Calculated properties

compound & symmetry & functional & result \\
\hline
Sc$_4$AsP$_2$Te & Cmmm, No. 65 & HISS & volume of the unit cell 329.0 Å³; number of atoms in the cell 16; volume per atom 20.57 Å³ \\
La$_4$IrCu$_3$ & Pmm2, No. 25 & DFT-r2SCAN & unit cell volume 198.7 Å³; number of formula units Z 1 \\
BiFeO$_4$ & I4$_1$md, No. 109 & r²SCAN+U & conventional cell volume 291.4 Å³; number of atoms in the cell 24 \\
Hf4C3N & Pm-3m & PW91 & cell volume (Z = 1) 98.89 Å³ \\
Sr2Fe4GeP3 & Amm2 & PET-OMat-S (machine-learned potential) & unit-cell volume (Z = 2) 336.4 Å³ \\
Sc$_6$FeZn$_5$ & Immm, No. 71 & DFT-r2SCAN & unit-cell volume 428.9 Å³; number of atoms in the cell 24 \\
SbNO$_2$Cl$_6$ & Cmmm, No. 65 & rev-vdW-DF2 & unit cell volume 477.9 Å³; number of formula units Z 2 \\
alpha-SnSe & Pnma & r²SCAN+rVV10 & unit cell volume 218.9 Å³; number of formula units Z 4; volume per atom 27.37 Å³ \\
Ta$_3$VO$_8$ & Cmmm, No. 65 & DFT-r2SCAN & unit-cell volume 276.2 Å³; number of formula units Z 2 \\
Zn2GeSiAs4 & I-4 & DFT-HSE06 & unit cell volume 355.2 Å³; number of atoms in the cell 16; volume per atom 22.20 Å³ \\
LaPtZn$_2$ & Cmcm, No. 63 & DFT-r2SCAN & unit-cell volume (16 atoms) 321.1 Å³; volume per atom 20.07 Å³ \\
Y$_3$Co$_7$Ru$_2$ & R-3m, No. 166 & DFT-r2SCAN & unit-cell volume (hexagonal axes, Z = 3) 553.1 Å³; volume per atom 15.36 Å³ \\